First-principles data

HfMoTi2O8 (P2, No. 3)
functional: PET-OMat-S (machine-learned potential)
volume of the unit cell (Z = 1): 153.1 Å³
volume per atom: 12.76 Å³

W2CoNi (Pmmm, No. 47)
functional: PBE
volume of the unit cell: 53.14 Å³
number of atoms in the cell: 4

In2GaAlSb4 (Cm)
functional: r2SCAN
conventional cell volume: 513.8 Å³
number of atoms in the cell: 16

Ti3VC2Si2 (P3m1, No. 156)
functional: PBEsol
volume of the conventional unit cell: 97.23 Å³
number of atoms in the cell: 8
volume per atom: 12.15 Å³

NbRhP (Pnma, No. 62)
functional: BEEF-vdW
unit-cell volume (Z = 4): 172.6 Å³

MgAs4 (P4_12_12, No. 92)
functional: r2SCAN
conventional cell volume: 468.2 Å³
number of atoms in the cell: 20

HfZrTi2S4Se4 (C2/m, No. 12)
functional: HSE06+D3(BJ)
unit cell volume: 500.4 Å³
number of atoms in the cell: 24

ScTa5C6 (C2/m)
functional: r2SCAN
volume of the unit cell (24 atoms): 269.3 Å³

NiInC (Pm, No. 6)
functional: r2SCAN
volume of the unit cell: 1092 Å³
number of formula units Z: 24

BiYF6 (Fm-3m, No. 225)
functional: optB88-vdW
unit cell volume: 720.1 Å³
number of formula units Z: 4

CsLiTeBr4Cl2 (C2, No. 5)
functional: HSE06
unit cell volume: 677.1 Å³
number of formula units Z: 2
volume per atom: 37.61 Å³

wurtzite indium bismuthide
functional: r2SCAN
volume of the unit cell (4 atoms): 154.4 Å³
volume per atom: 38.60 Å³

Mg5Pd (P-62m, No. 189)
functional: PBEsol
cell volume V (6 atoms): 115.5 Å³

AgHfPO5 (C2/c, No. 15)
functional: r2SCAN
cell volume V: 419.5 Å³
number of atoms in the cell: 32

double perovskite BYNO
functional: r2SCAN
volume of the conventional unit cell: 605.2 Å³
number of formula units Z: 4

Al2PAs (P-4m2, No. 115)
functional: PET-MAD-S 1.6 (machine-learned potential)
conventional cell volume: 173.6 Å³
number of formula units Z: 2